- GeTiZn in P-6m2: r²SCAN (ρλ)_ab 16.60 10⁻¹⁶ Ω m², ρλ along the c-axis 7.921 10⁻¹⁶ Ω m²
- BiMg4Sn in C2/m, 119Sn Mössbauer spectrum: r²SCAN isomer shift (IS) at the Sn site relative to CaSnO3 or SnO2 1.75 mm/s, quadrupole splitting ΔEQ of Sn -0.47 mm/s, EFG tensor eigenvalue Vzz for Sn 5.51 ×10²¹ V/m², Sn quadrupolar asymmetry parameter ηQ 0.46
- tetragonal O3SrTi, native oxygen interstitial: r2SCAN with HSE06 band edges (remark: further charges may be stable; By its imaginary polar vibration the perfect crystal would distort at 0 K, and these numbers are for the undistorted form) ZPL energy for hole capture by the -2 charge state 1.77 eV, mean energy of the phonons coupled to hole capture by a centre of charge -2 43 meV, Huang–Rhys factor (lower bound) for hole capture in the -2 charge state 26.6, classical hole capture barrier from the configuration coordinate diagram (initial charge -2) 0.09 eV, vertical emission energy for radiative hole capture by the -2 state 0.63 eV
- Zr6CN2 in P-31m: WC average DOS within approximately ±0.4 eV of the Fermi level 0.839 states/eV per atom
- Sc0.9Mg0.1O1.45 on top of single-layer MoTe2: dielectric-dependent PBE0 (remark: a learned potential made the glass; this method failed its lab check) calculated Eg,ins 5.964 eV
- monoclinic ZrO2 in P21/c, Ge on Zr's site next to Sc on Zr's site: HSE06 (remark: the host may rearrange around Ge_Zr–Sc_Zr(+1)) binding energy of the complex (energy released on pairing) for Ge_Zr^{+1} + Sc_Zr^{0} ⇌ (Ge_Zr-Sc_Zr)^{+1} 0.32 eV
- Al4Co5Zn in P4/mmm: r²SCAN net magnetic moment μ 0.00 Bohr magnetons per atom
- BaHgSn in P63/mmc: r²SCAN λ_dip (reflectance) 480 nm, reflectivity at the bottom of the spectral dip 37 %
- SrB2Se4 in Cc: r²SCAN wavenumber of the highest-lying longitudinal polar phonon 809 cm^-1
- AgIn5La in P4/mmm: PBEsol with the coupling to phonons electronic specific heat coefficient γ 10.94 mJ/(mol K²)
- Na2Sr6Ir in Fm-3m: r²SCAN B0 13 GPa
- B2 AlIr in Pm-3m: optB88-vdW average DOS within approximately ±0.4 eV of the Fermi level 0.386 states/eV per atom